First-principles data

formula  space group  functional  remark  result
Ag2Au5Rb3  Cmmm, #65  r²SCAN  -  unit cell volume (Z = 2) 558.0 Å³; volume per atom 27.90 Å³
chalcopyrite copper gallium telluride  -  r2SCAN+SOC  -  unit cell volume 437.8 Å³; number of formula units Z 4
Cl2CsO6Rb  R3m, #160  GGA-PBE  -  unit cell volume (hexagonal axes, 30 atoms) 629.7 Å³; volume per atom 20.99 Å³
Pb3S3Te2Zn2  R3m, #160  HSE  -  unit cell volume (hexagonal axes) 801.9 Å³; number of formula units Z 3
arsenic (As)  R-3m, #166  HSE06+D3(BJ)  -  unit cell volume (hexagonal axes, 12 atoms) 257.2 Å³
SbSc4Te4  C2/m, #12  GGA-PBEsol  -  unit cell volume (Z = 2) 478.2 Å³
bismuth sulfide (Bi2S3)  R-3m, #166  r2SCAN+D3(BJ)  -  unit cell volume (hexagonal axes, Z = 3) 391.3 Å³
SeSnSr3  Pm-3m, #221  PET-MAD-S 1.6 (machine-learned potential)  -  unit cell volume (Z = 1) 195.4 Å³
BiN2PSr6  Fm-3m, #225  r²SCAN  -  unit cell volume 1091 Å³; number of formula units Z 4
CuLa4O11Ti2  P4/mmm, #123  HSE  -  unit cell volume (18 atoms) 259.7 Å³
B3Li6O9Yb  P21/c, #14  r²SCAN  -  unit cell volume 736.4 Å³; number of atoms in the cell 76
HfTi5N6  P-6m2  GGA-PBE  -  unit cell volume (12 atoms) 120.0 Å³
NiAs-type MoN  P63/mmc  MACE-MPA-0 (machine-learned potential)  -  unit cell volume 41.16 Å³; number of formula units Z 2
CCu3  P6322, #182  r²SCAN  -  unit cell volume (8 atoms) 87.24 Å³; volume per atom 10.91 Å³
S4SeZn5  Imm2, #44  Stillinger-Weber (force field)  -  unit cell volume 410.2 Å³; number of atoms in the cell 20; volume per atom 20.51 Å³
NbRu2V  P4/mmm, #123  GGA-PBEsol  -  unit cell volume 57.47 Å³; number of atoms in the cell 4; volume per atom 14.37 Å³
BiIn2LaO6  P-3m1, #164  PBE+D3  -  unit cell volume 156.6 Å³; number of atoms in the cell 10
HgPbSeTe  P2/m, #10  PET-OMat-S (machine-learned potential)  -  unit cell volume (Z = 2) 240.1 Å³
Ca2RhAu3Ga4  P-4m2  r²SCAN  -  unit cell volume 193.6 Å³; number of atoms in the cell 10
BaZn  Pm-3m  GGA-PBEsol  -  unit cell volume (2 atoms) 63.20 Å³
Au5Cr3  Cmmm, #65  r2SCAN+rVV10  not the ground state  unit cell volume 268.1 Å³; number of atoms in the cell 16; volume per atom 16.76 Å³
AsBaBeH  P3m1, #156  LDA  -  unit cell volume (Z = 1) 69.63 Å³
Se4TeW  P2/m, #10  r2SCAN+rVV10  -  unit cell volume (6 atoms) 151.2 Å³
MgY2Ni2  P4/mbm  GGA-PBE  -  unit cell volume 202.0 Å³; number of atoms in the cell 10; volume per atom 20.20 Å³
tellurium dioxide (TeO2)  Fdd2, #43  PET-OMat-S (machine-learned potential)  doubtful: it relaxed to a cell whose proportions differ from the given one's by over 8%  unit cell volume 399.9 Å³; number of atoms in the cell 24
Al2GeO5  Cmcm  PET-MAD-S 1.6+D3(BJ) (machine-learned potential)  -  unit cell volume 313.3 Å³; number of formula units Z 4
AlAu3Pd4  C2/m, #12  r²SCAN  -  unit cell volume 251.4 Å³; number of atoms in the cell 16; volume per atom 15.71 Å³
Ir3TbV2  Imma, #74  GGA-PBE  -  unit cell volume (Z = 4) 410.2 Å³
AlAuIn  F-43m, #216  r²SCAN  -  unit cell volume (12 atoms) 249.8 Å³
AuCuSnZr  Pmmm, #47  PET-OMat-S (machine-learned potential)  -  unit cell volume 74.96 Å³; number of formula units Z 1; volume per atom 18.74 Å³
double perovskite strontium aluminum tantalate  -  BEEF-vdW  -  unit cell volume 488.2 Å³; number of formula units Z 4
Nb2VMn3  P4/mmm  r²SCAN  -  unit cell volume 80.22 Å³; number of formula units Z 1